Computed values

Task: estimate the DFT-r2SCAN result for monoclinic Al₉Ru₂ (P2₁/c).
Answer: distance to the convex hull 60 meV atom⁻¹, cohesive energy per atom 4.46 eV/atom, density of states at the Fermi energy 0.38 per eV per atom, bare electronic specific heat coefficient γ 10.0 mJ/(mol K²) and density 4.15 g cm⁻³

Task: estimate the PBEsol+DMFT result for tetragonal PdPtCaGe₂ (I-4m2).
Answer: γ 5.855 mJ/(mol K²)

Task: estimate the DFT-r2SCAN result for monoclinic Sr₅Ge₅Si₂ (C2/m).
Answer: distance to the convex hull 92 meV atom⁻¹, cohesive energy per atom 3.66 eV/atom, density of states at the Fermi energy 0.31 per eV per atom, bare electronic specific heat coefficient γ 8.8 mJ/(mol K²) and density 4.44 g cm⁻³

Task: estimate the DFT-r2SCAN result for antiferroelectric NaCN (Pmmn).
Answer: constant-volume heat capacity at 50 K 17.1 J/(mol K), constant-volume heat capacity at 100 K 42.3 J/(mol K), constant-volume heat capacity at 200 K 58.5 J/(mol K), constant-volume heat capacity at 298 K 62.7 J/(mol K), constant-volume heat capacity at 600 K 66.9 J/(mol K) and constant-volume heat capacity at 1000 K 70.2 J/(mol K)
As measured, NaCN (III) has a heat capacity of 70.4 J/(mol K).

Q: What does DFT-r2SCAN give for tetragonal RhCuSr₂O₆ (I4/m)?
A: The distance to the convex hull is 25 meV atom⁻¹, the cohesive energy per atom is 4.73 eV/atom, the density of states at the Fermi energy is 0.21 per eV per atom, the bare electronic specific heat coefficient γ is 4.9 mJ/(mol K²) and the density is 6.08 g cm⁻³.

Q: What does PBEsol+DMFT give for tetragonal IrTiSr (P4/nmm)?
A: The γ is 8.838 mJ/(mol K²).

Task: estimate the PBEsol+DMFT result for 1T-VSe₂.
Answer: γ 11.970 mJ/(mol K²)

Q: What does DFT-r2SCAN give for TiNbNi (Fmmm)?
A: The distance to the convex hull is 22 meV atom⁻¹, the cohesive energy per atom is 5.50 eV/atom, the density of states at the Fermi energy is 0.86 per eV per atom, the bare electronic specific heat coefficient γ is 6.09 mJ/(mol K²) and the density is 7.33 g cm⁻³.

Task: estimate the DFT-r2SCAN result for olivine-type CaYGaO4 (Pnma).
Answer: constant-volume heat capacity at 50 K 17.5 J/(mol K), constant-volume heat capacity at 100 K 55.3 J/(mol K), constant-volume heat capacity at 200 K 110.6 J/(mol K), constant-volume heat capacity at 298 K 137.2 J/(mol K), constant-volume heat capacity at 600 K 163.1 J/(mol K) and constant-volume heat capacity at 1000 K 170.1 J/(mol K)

Q: What does PBEsol+DMFT give for HfZr2TiN4 (Pmm2)?
A: The γ is 7.640 mJ/(mol K²).

Task: estimate the DFT-r2SCAN result for Ti4AuC2P (P-6m2).
Answer: distance to the convex hull 77 meV atom⁻¹, cohesive energy per atom 6.02 eV/atom, density of states at the Fermi energy 0.65 per eV per atom, bare electronic specific heat coefficient γ 12.16 mJ/(mol K²), density 6.95 g cm⁻³ and formation energy per atom including spin-orbit coupling -0.930 eV/atom

Task: estimate the DFT-r2SCAN result for tetragonal CdAs₂ (I4₁22).
Answer: lowest optical phonon frequency at Γ (imaginary shown as negative) 51.59 cm-1, mean linear expansion coefficient α at 300 K 8.635 ×10⁻⁶ K⁻¹, Grüneisen coefficient at a temperature of 300 K 0.732, constant-pressure heat capacity (Cp) at 300 K 71.73 J/(mol K) and entropy (298.15 K) 117.96 J/(mol K)

Task: estimate the DFT-r2SCAN result for tetragonal Bi₂Ni₂Ba (I4/mmm).
Answer: distance to the convex hull 140 meV atom⁻¹, cohesive energy per atom 3.52 eV/atom, density of states at the Fermi energy 0.56 per eV per atom, bare electronic specific heat coefficient γ 6.55 mJ/(mol K²), density 8.99 g cm⁻³ and formation energy per atom including spin-orbit coupling -0.306 eV/atom

Task: estimate the r2SCAN+rVV10 result for Y4AuBiSe2 (P2/m).
Answer: distance to the convex hull 79 meV atom⁻¹, cohesive energy per atom 5.13 eV/atom, density of states at the Fermi energy 0.49 per eV per atom, bare electronic specific heat coefficient γ 9.20 mJ/(mol K²), density 7.31 g cm⁻³ and formation energy per atom including spin-orbit coupling -1.490 eV/atom

Task: estimate the PBEsol+DMFT result for tetragonal Fe₅B₂Si (I4/mcm) (under 3 GPa).
Answer: γ 69.272 mJ/(mol K²)

Q: What does r2SCAN+U give for FeGaF6 (R-3)?
A: The constant-volume heat capacity at 50 K is 23.2 J/(mol K), the constant-volume heat capacity at 100 K is 72.8 J/(mol K), the constant-volume heat capacity at 200 K is 135.2 J/(mol K), the constant-volume heat capacity at 298 K is 163.2 J/(mol K), the constant-volume heat capacity at 600 K is 188.8 J/(mol K) and the constant-volume heat capacity at 1000 K is 195.2 J/(mol K).

Q: What does DFT-r2SCAN give for tetragonal Mg₅Sc₂Y (I4/mmm)?
A: The distance to the convex hull is 6 meV atom⁻¹, the cohesive energy per atom is 2.65 eV/atom, the density of states at the Fermi energy is 0.54 per eV per atom, the bare electronic specific heat coefficient γ is 10.16 mJ/(mol K²) and the density is 2.60 g cm⁻³.

Q: What does r2SCAN+rVV10 give for AgCoTe4 (C2/m)?
A: The distance to the convex hull is 40 meV atom⁻¹, the cohesive energy per atom is 3.11 eV/atom, the density of states at the Fermi energy is 0.31 per eV per atom, the bare electronic specific heat coefficient γ is 4.38 mJ/(mol K²), the density is 7.53 g cm⁻³ and the formation energy per atom including spin-orbit coupling is -0.072 eV/atom.

Q: What does DFT-r2SCAN give for monoclinic Ga₂Sr₃N₄ (C2/c)?
A: The vibrational contribution to the entropy at 50 K is 18.0 J/(mol K), the vibrational contribution to the entropy at 100 K is 63.0 J/(mol K), the vibrational contribution to the entropy at 200 K is 150.3 J/(mol K), the vibrational contribution to the entropy at 298 K is 219.6 J/(mol K), the vibrational contribution to the entropy at 600 K is 360.9 J/(mol K) and the vibrational contribution to the entropy at 1000 K is 472.5 J/(mol K).

Task: estimate the r2SCAN, harmonic, at constant volume result for cotunnite-type CaH2 (Pnma).
Answer: r2SCAN harmonic phonon heat capacity at 298 K 37.8 J/(mol K)
Measurements on it find a heat capacity of 41 J/(mol K) (single crystal, 298 K).

Q: What does PBEsol+DMFT give for orthorhombic AlRhTa (Imma)?
A: The γ is 7.467 mJ/(mol K²).

Task: estimate the DFT-r2SCAN result for tetragonal Fe₂MgSc₃ (P4/mmm).
Answer: distance to the convex hull 102 meV atom⁻¹, cohesive energy per atom 3.85 eV/atom, density of states at the Fermi energy 0.57 per eV per atom, bare electronic specific heat coefficient γ 8.10 mJ/(mol K²) and density 3.89 g cm⁻³

Q: What does DFT-r2SCAN give for orthorhombic ordered TiGa₀.₂₅Al₀.₇₅ (Pmmm)?
A: The distance to the convex hull is 6 meV atom⁻¹, the cohesive energy per atom is 4.51 eV/atom, the density of states at the Fermi energy is 0.67 per eV per atom, the bare electronic specific heat coefficient γ is 3.16 mJ/(mol K²) and the density is 4.46 g cm⁻³.

Task: estimate the DFT-r2SCAN result for orthorhombic Zn₂Au₂Y₃Si₄ (Immm).
Answer: distance to the convex hull 70 meV atom⁻¹, cohesive energy per atom 4.37 eV/atom, density of states at the Fermi energy 0.32 per eV per atom, bare electronic specific heat coefficient γ 8.2 mJ/(mol K²), density 7.18 g cm⁻³ and formation energy per atom including spin-orbit coupling -0.670 eV/atom

Q: What does DFT-r2SCAN give for Rh2HfGa (I4/mmm)?
A: The distance to the convex hull is 0.0 meV atom⁻¹, the cohesive energy per atom is 6.00 eV/atom, the density of states at the Fermi energy is 0.24 per eV per atom, the bare electronic specific heat coefficient γ is 2.24 mJ/(mol K²), the density is 12.33 g cm⁻³ and the formation energy per atom including spin-orbit coupling is -0.981 eV/atom.

Task: estimate the r2SCAN+U result for rhombohedral NiCO₃ (R-3c).
Answer: vibrational contribution to the entropy at 50 K 2.0 J/(mol K), vibrational contribution to the entropy at 100 K 12.5 J/(mol K), vibrational contribution to the entropy at 200 K 42.0 J/(mol K), vibrational contribution to the entropy at 298 K 68.5 J/(mol K), vibrational contribution to the entropy at 600 K 131.0 J/(mol K) and vibrational contribution to the entropy at 1000 K 186.5 J/(mol K)
In the lab, it shows a standard entropy of 91.6 J/(mol K) (298 K).

Q: What does DFT-r2SCAN give for the Pt₂Al phase?
A: The (V_compound − V_elements)/V_elements is -5.70 %, the formation energy relative to the pure elements is -262.2 kJ/mol, the formation energy relative to competing phases is -6.0 kJ/mol, the Young's modulus (Y) is 248 GPa, the B_0 is 226 GPa and the shear modulus is 94 GPa.

Task: estimate the DFT-r2SCAN result for CrNiP2 (Pmc21).
Answer: distance to the convex hull 44 meV atom⁻¹, cohesive energy per atom 4.22 eV/atom, density of states at the Fermi energy 0.31 per eV per atom, bare electronic specific heat coefficient γ 2.88 mJ/(mol K²) and density 5.83 g cm⁻³

Q: What does r2SCAN+rVV10 give for a-Si₀.₂₈₉C₀.₃₇₃N₀.₃₃₇:H (17 at.% H, 2.571 g/cc) (remark: a learned potential made the glass)?
A: The S_vib(300 K) is 0.995 k_B per atom and the E_ZPE is 156 meV atom⁻¹.

Q: What does PET-OMAD-S (machine-learned potential) give for hexagonal SnTi₂ (P6₃/mmc)?
A: The lowest optical phonon frequency at Γ (imaginary shown as negative) is 51.74 cm-1, the mean linear expansion coefficient α at 300 K is 13.32 ×10⁻⁶ K⁻¹, the α_⊥c(300 K) is 11.32 ×10⁻⁶ K⁻¹, the CTE ∥ c at 300 K is 17.34 ×10⁻⁶ K⁻¹, the Grüneisen coefficient at a temperature of 300 K is 2.080 and the constant-pressure heat capacity (Cp) at 300 K is 71.52 J/(mol K).

Task: estimate the DFT-r2SCAN result for CdZnSeS (R3m).
Answer: constant-volume heat capacity at 50 K 34.4 J/(mol K), constant-volume heat capacity at 100 K 64.8 J/(mol K), constant-volume heat capacity at 200 K 87.6 J/(mol K), constant-volume heat capacity at 298 K 94.0 J/(mol K), constant-volume heat capacity at 600 K 98.4 J/(mol K) and constant-volume heat capacity at 1000 K 99.2 J/(mol K)

Task: estimate the PBEsol+DMFT result for rhombohedral FeRe₃Hf₂ (R-3m).
Answer: γ 35.010 mJ/(mol K²)